r2SCAN+rVV10 predicts that K3Ce2ThSe6 (space group No. 12) has a K 3p PDOS per atom integrated over occupied states of 6.0, an occupied K 3p band centre relative to EF of -15.47 eV, a Ce 5d PDOS per atom integrated over occupied states of 1.8, a Ce 4f PDOS per atom integrated over occupied states of 1.3, an occupied Ce 4f band centre relative to EF of -0.89 eV and a Th 6d PDOS per atom integrated over occupied states of 2.4. DFT (r2SCAN) gives ScNiPdAl (space group No. 216) an average QTAIM atomic volume of Sc of 9.8 Å^3, an average QTAIM atomic volume of Ni of 17.3 Å^3, an average QTAIM atomic volume of Pd of 22.5 Å^3 and an average QTAIM atomic volume of Al of 9.7 Å^3. HSE06+BSE predicts that LaO2 (space group No. 12) (remark: doubtful) has an exciton binding energy (lowest direct state) of 1.988 eV, an E_opt (first bright exciton) of 3.804 eV and an index of refraction n at a wavelength of 589 nm accounting for electron-hole attraction of 2.080. DFT (r2SCAN) predicts that Ce2SiS5 (space group No. 14) has a silicon electric field gradient (Vzz) of -1.93 ×10²¹ V/m² and an electric field gradient asymmetry η at the silicon nucleus of 0.79. DFT (r2SCAN) predicts that CaNiPd (space group No. 74) has an on-site magnetic moment m_Ni of 0.27 μ_B and an on-site magnetic moment m_Pd of 0.05 μ_B. DFT (r2SCAN) predicts that ZrNbSe4 (space group No. 119) (uniaxial ε_[001] = -1.5%, ε⊥ = 0) has an energy difference ΔE with respect to the unstrained lattice of 1.023 meV atom⁻¹ and a longitudinal stress in uniaxial tension (+) or compression (−) of -1.021 GPa. r2SCAN shifted to the HSE06 gap predicts that BaB4O6F2 (space group No. 14) has an index of refraction for b-polarized light (589 nm) of 1.54, a n (λ = 589 nm, E at 7° to a) of 1.60 and a refractive index at 589 nm nearly normal to the ab plane of 1.61. DFT (LDA) predicts that Co4RhNi (space group No. 187) has a net magnetization of 1.22 μB per atom.